Formula & Space group & Method & Ratio of the middle to the lowest plasma frequency \\
\hline
Sr2Ga2Se & R-3m & r2SCAN+rVV10 & 7.0 \\